Formula & Space group & Functional & DOS at the Fermi level [per eV per atom] \\
\hline
Nb$_{5}$Ir$_{7}$ & Pmm2, #25 & r²SCAN & 0.88 \\